First-principles data

[DFT (r2SCAN)] 6R-calcium disilicide (R3̄m), V_{Si}× center (site 1 of 2), 24-atom cell, Ca-rich growth conditions: formation energy = 0.35 eV
[DFT (LDA)] monoclinic gallium aluminum phosphide (GaAl₆P₇) (Cm), V_{P}× center (site 6 of 7), pure-element reservoirs, 42-atom supercell (remark: doubtful: it includes the strain energy of another functional's geometry): formation energy = 4.24 eV
[DFT (LDA)] Mo4S3Se4Te (P3m1), neutral Mo vacancy (site 2 of 4), 48-atom cell, from the pure elements (remark: doubtful: it includes the strain energy of another functional's geometry): formation energy = 5.78 eV
[PET-OMat-S (machine-learned potential)] monoclinic intermetallic Ta₂NbAl₉ (C2/m), Nᵢ× center, pure-element reservoirs, 36-atom supercell: formation energy = 0.59 eV
[PBE+D3(BJ)] triclinic CuC₂N₂S₂ (P1̄), V_{Cu}× center, pure-element reservoirs, 28-atom supercell: formation energy = 2.11 eV
[SevenNet-0 (machine-learned potential)] monoclinic ordered Hg₀.₅Zn₀.₅S (Cm), Hg_{Zn}× center (site 1 of 3), pure-element reservoirs, 36-atom supercell: formation energy = 1.36 eV
[r2SCAN+D3(BJ)] orthorhombic ordered MoS₀.₅Se₁.₅ (Imm2), V_{Mo}× center (next to 4 S and 2 Se), pure-element reservoirs, 24-atom supercell: formation energy = 6.41 eV
[MACE-MPA-0 (machine-learned potential)] rhombohedral ordered Hf₀.₈Zr₀.₂N (R3̄m), V_{N}× center (site 2 of 3), pure-element reservoirs, 40-atom supercell: formation energy = 3.21 eV
[rSCAN] cubic trihafnium tetranitride (Hf₃N₄) (I4̄3d), Cuᵢ× center, 28-atom cell, N-rich growth conditions (remark: doubtful: it includes the strain energy of another functional's geometry): formation energy = 2.69 eV
[DFT (PBE)] NbRu2Al (P4/mmm), neutral Ru-on-Nb antisite, 32-atom cell, from the pure elements: formation energy = 1.35 eV
[DFT (PBE)] Ca3Ag3AsP2 (P3), neutral P vacancy (next to 6 Ag and 3 Ca), 27-atom cell, from the pure elements (remark: doubtful: it includes the strain energy of another functional's geometry): formation energy = 1.92 eV
[DFT (PBEsol)] trigonal magnesium cadmium zinc oxide (MgCdZnO₃) (P3m1), V_{O}× center (next to 3 Mg and 1 Zn), pure-element reservoirs, 36-atom supercell: formation energy = 5.15 eV
[DFT (PBE)] triclinic indium gallium aluminum arsenide (InGaAl₅As₇) (P1), Asᵢ× center, pure-element reservoirs, 28-atom supercell: formation energy = 2.95 eV
[r2SCAN+U] orthorhombic strontium copper iron oxide (Sr₂CuFeO₅) (Pmmm), V_{O}× center, μ_O at the O-rich limit: formation energy = 1.67 eV
[rSCAN] monoclinic ordered Ge₀.₄Si₀.₆ (Cm), Liᵢ× center, 30-atom cell, Si-rich growth conditions (remark: doubtful: it includes the strain energy of another functional's geometry): formation energy = 0.44 eV
[PET-OMat-S (machine-learned potential)] trigonal NbWSe₂Te₂ (P3m1), W_{Te}× center (next to 3 W), pure-element reservoirs, 24-atom supercell (remark: doubtful: it includes the strain energy of another functional's geometry): formation energy = 4.15 eV
[RPBE] trigonal Ga₄TeSe₂S (P3m1), Se_{S}× center, pure-element reservoirs, 32-atom supercell (remark: doubtful: it includes the strain energy of another functional's geometry): formation energy = 0.13 eV
[PW91] monoclinic GeSi₂N₄ (P2₁/m), Cuᵢ× center, pure-element reservoirs, 28-atom supercell (remark: doubtful: it includes the strain energy of another functional's geometry): formation energy = 3.91 eV
[LAK] rhombohedral ordered AlP₀.₇₅As₀.₂₅ (R3m), V_{As}× center, pure-element reservoirs, 32-atom supercell (remark: doubtful: it includes the strain energy of another functional's geometry): formation energy = 4.67 eV
[r2SCAN+rVV10] monoclinic GaAl₂BN₄ (Pm), V_{B}× center, pure-element reservoirs, 32-atom supercell (remark: doubtful: a reported test of magnetic order or of stability may not show what is said of it): formation energy = 4.67 eV
[DFT (PBE)] Ni3S4 (Fd-3m), neutral S vacancy, 28-atom cell, Ni-rich (remark: doubtful: it includes the strain energy of another functional's geometry): formation energy = 0.63 eV
[DFT (PBEsol)] monoclinic Mg₂SnSiN₄ (Pc), V_{N}× center (site 1 of 4), pure-element reservoirs, 32-atom supercell: formation energy = 4.80 eV
[SevenNet-0+D3(BJ) (machine-learned potential)] tetragonal Ba₂AlSbO₆ (P4/mmm), V_{O}× center (next to 2 Sb), pure-element reservoirs, 30-atom supercell: formation energy = 3.89 eV
[revTPSS] RuB2 (Pmmn), neutral B interstitial, 24-atom cell, B-rich (remark: doubtful: it includes the strain energy of another functional's geometry): formation energy = 2.63 eV